Calculated properties

We ran r²SCAN on IrO2 (iridium dioxide) (P42/mnm, No. 136) and found that its interband ε2 (0.5 eV) is 21, its interband ε2 (0.75 eV) is 14, its interband ε2 (1 eV) is 6.9, its interband ε2 (1.25 eV) is 6.7, its interband ε2 (1.5 eV) is 5.3 and its interband ε2 (2 eV) is 2.9.

We ran r²SCAN on ScTiCr4 (I-4m2) and found that its volume is 15.6 Å³/atom.

We ran r²SCAN on FeIr (Cm, No. 8) and found that its states at Fermi level with spin-orbit coupling is 0.74 per eV per atom and its cohesive energy with spin-orbit coupling is 5.59 eV/atom.

When SbAl3BAs5 (R3m, No. 160) is calculated with PET-OMat-S (machine-learned potential), the lowest optical phonon at the zone centre (negative if imaginary) is 25.14 cm⁻¹.

We ran r2SCAN+U on Ni3Pt3Rh4Ir2O18 (P3, No. 143) and found that its energy above competing phases is 120 meV/atom.

We ran r2SCAN+rVV10 with HSE06 band edges on R-3m SnSb2Te4(0001) on Pnma BaBr2(001) and found that its valence offset (film less substrate) is 1.89 eV and its conduction offset (film less substrate) is -3.08 eV.

When hole carriers in Na8CeSi6O18 (R-3m, No. 166) is calculated with r2SCAN+SOC (remark: The holes are so heavy that they may hop rather than move in bands, which the calculation assumes), the Seebeck coefficient at 300 K (doping 1e+18 per cm³) is 751 μV/K, the Seebeck coefficient at 300 K (doping 1e+19 per cm³) is 552 μV/K, the Seebeck coefficient at 300 K (doping 1e+20 per cm³) is 354 μV/K and the Seebeck coefficient at 300 K (doping 1e+21 per cm³) is 159 μV/K.

We ran r2SCAN+rVV10 on amorphous tin indium aluminum oxide (In/(Sn+In+Al) = 0.27, Al/(Sn+In+Al) = 0.11) (remark: a learned potential made the glass) and found that its mean Born charge (Al) is 2.98 e, its mean Born charge (In) is 3.35 e, its mean Born charge (O) is -2.07 e and its mean Born charge (Sn) is 4.05 e.

When EuFe4P12 (Im-3) is calculated with r²SCAN, the site moments (Eu) is 6.61 μB and the site moments (Fe) is -0.41 μB.

We ran r²SCAN on Ca2Pt4GeSi3 (P-4m2, No. 115) and found that its elastic constant (C11) is 193 GPa, its elastic constant (C12) is 76.5 GPa, its elastic constant (C13) is 123 GPa, its elastic constant (C33) is 203 GPa, its elastic constant (C44) is 53.8 GPa and its elastic constant (C66) is 5.8 GPa.

We ran r2SCAN+rVV10 on Mo3N2 (R-3m, No. 166) and found that its magnetic moment is 0.00 μB/atom.

We ran HSE on a H interstitial defect (H_i) in Hg2PBrCl (C2/m, No. 12) and found that its transition level above valence band (+1/-1) is 1.90 eV and its transition level below conduction band (+1/-1) is 0.23 eV.

We ran WC on Hf2GaC (P63/mmc, No. 194) (remark: doubtful: it includes the strain energy of another functional's geometry) and found that its formation energy is -0.85 eV/atom.

We ran r²SCAN on V3Sn (Pm-3n, No. 223) (600 K) and found that its lattice thermal conductivity is 12 W/(m K), its isotopically pure lattice thermal conductivity is 12 W/(m K), its lattice thermal conductivity in 100 nm grains is 8.1 W/(m K), its lattice thermal diffusivity is 4.6 mm²/s, its isochoric heat capacity is 2.56 MJ/(m³ K) and its heat capacity weighted anharmonic linewidth percent of frequency is 0.64.

When PdCuAu14 (P4/mmm) is calculated with r²SCAN, the computed band gap with spin-orbit coupling is 0.00 eV.

When Ti3IrN (Cmcm, No. 63) is calculated with r²SCAN, the absorption of a small sphere in water (400 to 700 nm) is 12 μm²/μm³ and the absorption of a small sphere in water (700 to 1350 nm) is 4.3 μm²/μm³.

We ran HSE on CdHfSi2O7 (C2, No. 5) and found that its onset of strong absorption (10 per μm) is 6.854 eV, its reflectance at 589 nm is 7.327 %, its refractive index at 589 nm is 1.742, its extinction coefficient at 589 nm is 0.000, its refractive index at 193 nm is 2.085 and its extinction coefficient at 193 nm is 0.039.

We ran r²SCAN on the (10-11) surface of HfZrN2 (P63/mmc) and found that its surface energy is 2.35 J/m2.

We ran r²SCAN on CuNO3 (copper(I) nitrate) (R-3c, No. 167) and found that its mean Bader charge (Cu) is 0.99 e, its mean Bader charge (N) is 0.83 e and its mean Bader charge (O) is -0.61 e.

When the (100) surface of half-Heusler HfPdSn (F-43m) (ending in HfSn over Pd, from the bulk band edges) is calculated with HSE, the surface electron affinity is 3.82 eV.

We ran r²SCAN on Ag2RhIn (P4/mmm, No. 123) and found that its mean Bader basin volume (Ag) is 16.7 Å³, its mean Bader basin volume (Rh) is 18.2 Å³ and its mean Bader basin volume (In) is 16.1 Å³.

We ran GGA-PBEsol on Cu6TiIn (Pmm2, No. 25) (superlattice with a 1 + 1 repeat) and found that its formation energy is -0.01 eV/atom.

When CaMg2V2O8 (R3m, No. 160) is calculated with DFT-LDA, the computed band gap is 3.01 eV.

We ran r²SCAN on Ba2LaNbO6 (Fm-3m) and found that its computed least direct gap slope with log volume is -2.83 eV and its hydrostatic bulk modulus is 134 GPa.

When Li3NpS4 (Fmmm, No. 69) is calculated with GGA-PBEsol, the volume is 17.8 Å³/atom.

When Pt8Si2B (C2/m, No. 12) is calculated with r²SCAN, the unscreened plasma energy of free electrons is 5.94 eV, the lowest plasmon is 20.52 eV, the plasmonic quality −ε1/ε2 at 633 nm is 0.26, the sunlight absorbed by an opaque piece is 31 %, the daylight through a 10 nm film is 21 % and the width of hyperbolic range is 0.00 eV.

When Sc3Ni4Ga2 (C2/m) is calculated with r²SCAN, the permittivity at 633 nm (ε1) is 0.12 and the permittivity at 633 nm (ε2) is 18.

When a Tb atom occupying a Cd lattice site (TbCd) in Cu2CdSiTeSe3 (Cm, No. 8) (in the growth limit that most favours this defect) is calculated with r2SCAN with HSE06 band edges, the formation energy with Fermi level in mid gap is 1.27 eV.

When La4Pt2I3 (P-3m1, No. 164) is calculated with r2SCAN+rVV10, the colour CIELAB (L*) is 55, the colour CIELAB (a*) is 5, the colour CIELAB (b*) is 5 and the colour CIELAB (C*) is 7.

We ran HSE on Si on O's site in amorphous Al2O3 (mean over sites) (remark: this method failed its lab check; a learned potential made the glass) and found that its transition level above valence band (+2/+1) is 3.82 eV, its transition level below conduction band (+2/+1) is 1.64 eV, its transition level above valence band (+1/0) is 3.54 eV, its transition level below conduction band (+1/0) is 1.92 eV, its transition level above valence band (0/-1) is 5.11 eV and its transition level below conduction band (0/-1) is 0.36 eV.

We ran optB88-vdW on neutral antisite Ca on the Ba sublattice (CaBa) in Ba2Sr2Ca3 (R-3m, No. 166) (28-site supercell, all Δμ = 0 relative to the elemental phases) (remark: doubtful: it includes the strain energy of another functional's geometry) and found that its formation energy is 0.12 eV.

We ran r2SCAN+rVV10 on Na3Y3NpSe8 (R-3m, No. 166) and found that its electrons per atom (filled shells, Y 4d) is 1.8, its electrons per atom (filled shells, Np 6d) is 2.3, its electrons per atom (filled shells, Np 5f) is 3.9, its band centre from the valence band top (filled shells, Np 5f) is -0.41 eV, its electrons per atom (filled shells, Se 4p) is 4.8 and its band centre from the valence band top (filled shells, Se 4p) is -1.60 eV.